DFT results

| Formula | Symmetry | Theory | Result |
|---|---|---|---|
| CuMg3Sr | #221 | r2SCAN | number of electrons in occupied 3d states per Cu atom 9.9; barycentre of the filled part of the Cu 3d band referenced to the Fermi energy -3.39 eV |
| SnCoTcHf | #216 | r2SCAN | number of electrons in occupied 5s states per Sn atom 1.2; barycentre of the filled part of the Sn 5s band referenced to the Fermi energy -8.99 eV; number of electrons in occupied 5p states per Sn atom 2.8; barycentre of the filled part of the Sn 5p band referenced to the Fermi energy -4.27 eV |
| ThBa3F10 | #63 | r2SCAN | number of electrons in occupied 2p states per F atom 5.7; occupied F 2p band center relative to the valence band maximum -1.20 eV |
| InCa3N3 | #14 | r2SCAN | number of electrons in occupied 5s states per In atom 0.9; occupied In 5s band center relative to the valence band maximum -5.78 eV; number of electrons in occupied 5p states per In atom 1.4; occupied In 5p band center relative to the valence band maximum -3.43 eV; number of electrons in occupied 2p states per N atom 4.6; occupied N 2p band center relative to the valence band maximum -1.19 eV |
| Ag2PdMg3 | #164 | r2SCAN | number of electrons in occupied 4d states per Pd atom 9.7; barycentre of the filled part of the Pd 4d band referenced to the Fermi energy -3.01 eV; number of electrons in occupied 4d states per Ag atom 9.9; barycentre of the filled part of the Ag 4d band referenced to the Fermi energy -5.45 eV |
| C15H13KN2OS2 | #2 | r²SCAN+rVV10 | number of electrons in occupied 3p states per K atom 6.0; occupied K 3p band center relative to the valence band maximum -12.22 eV; number of electrons in occupied 2p states per C atom 2.6; occupied C 2p band center relative to the valence band maximum -5.57 eV; number of electrons in occupied 2p states per O atom 4.2; occupied O 2p band center relative to the valence band maximum -5.50 eV |
| MnCu2SbO4 | #164 | r²SCAN+U | number of electrons in occupied 5p states per Sb atom 1.4; barycentre of the filled part of the Sb 5p band referenced to the Fermi energy -6.33 eV; number of electrons in occupied 2p states per O atom 5.1; barycentre of the filled part of the O 2p band referenced to the Fermi energy -4.77 eV |
| In2Au3Ag6 | #12 | r2SCAN | number of electrons in occupied 5p states per In atom 2.6; barycentre of the filled part of the In 5p band referenced to the Fermi energy -3.64 eV |
| RhTl2Br6 | #225 | r²SCAN+rVV10 | number of electrons in occupied 6s states per Tl atom 2.0; barycentre of the filled part of the Tl 6s band referenced to the Fermi energy -3.46 eV; number of electrons in occupied 6p states per Tl atom 0.8; number of electrons in occupied 4d states per Rh atom 7.6; barycentre of the filled part of the Rh 4d band referenced to the Fermi energy -2.62 eV; number of electrons in occupied 4p states per Br atom 5.2 |
| NiTl2AsF6 | #2 | r²SCAN+U | number of electrons in occupied 6s states per Tl atom 1.8; occupied Tl 6s band center relative to the valence band maximum -3.49 eV; number of electrons in occupied 6p states per Tl atom 0.5; occupied Tl 6p band center relative to the valence band maximum -4.26 eV; number of electrons in occupied 3d states per Ni atom 8.1; occupied Ni 3d band center relative to the valence band maximum -3.32 eV |
| ZrMgSc6 | #123 | r2SCAN | number of electrons in occupied 3d states per Sc atom 1.9; barycentre of the filled part of the Sc 3d band referenced to the Fermi energy -0.87 eV; number of electrons in occupied 4d states per Zr atom 3.4; barycentre of the filled part of the Zr 4d band referenced to the Fermi energy -0.92 eV |
| Re3Tm2Si5 | #128 | r2SCAN | number of electrons in occupied 5d states per Tm atom 2.3; barycentre of the filled part of the Tm 5d band referenced to the Fermi energy -3.19 eV; number of electrons in occupied 5d states per Re atom 6.3; barycentre of the filled part of the Re 5d band referenced to the Fermi energy -2.92 eV; number of electrons in occupied 3p states per Si atom 2.8; barycentre of the filled part of the Si 3p band referenced to the Fermi energy -4.23 eV |